Simulation summary

Formula & Space group & Method & Result \\
\hline
Ga₅AlN₄Sb₂ & #25 & HSE06 & unit cell volume 185.4 Å³; number of formula units Z 1 \\
Li₂ZnSnS₄ & #82 & MACE-MPA-0 (machine-learned potential) & unit cell volume (16 atoms) 349.2 Å³; volume per atom 21.83 Å³ \\
MgZn5S2Se4 & Cm & PBEsol & unit cell volume 524.8 Å³; number of atoms in the cell 24 \\
ZnGa₂Se₃S & #1 & r2SCAN & unit cell volume 163.7 Å³; number of formula units Z 1; volume per atom 23.39 Å³ \\
U₂BiSb & #166 & r²SCAN+rVV10 & unit cell volume (hexagonal axes, Z = 3) 381.7 Å³ \\
Pd₆GeSi₂ & #174 & r2SCAN & unit cell volume 129.9 Å³; number of formula units Z 1 \\
Na₃WO₄Cl & #129 & HSEsol & unit cell volume (Z = 2) 293.4 Å³ \\
Zn₂P₂O₇ & #2 & r2SCAN & unit cell volume (Z = 1) 121.6 Å³ \\
V₂O₅ & #12 & r²SCAN+U+rVV10 & unit cell volume 349.2 Å³; number of atoms in the cell 28; volume per atom 12.47 Å³ \\
RhPd₈ & #139 & r2SCAN & unit cell volume (18 atoms) 266.1 Å³ \\
BeMnO₃ & #167 & r²SCAN+U & unit cell volume (hexagonal axes, 30 atoms) 248.1 Å³ \\
NbPO₅ & #129 & PBEsol & unit cell volume 168.6 Å³; number of atoms in the cell 14; volume per atom 12.05 Å³ \\